When C₈H₈N₂O₃ (P1̄, triclinic) is calculated with r²SCAN+rVV10, the elastic constant C45 is -2.1 GPa, the elastic constant C46 is -0.2 GPa and the elastic constant C56 is -1.4 GPa. When ScSe2 (C2/m) is calculated with HSE06+SOC, the Seebeck coefficient at zero doping and T = 900 K is -224 μV/K.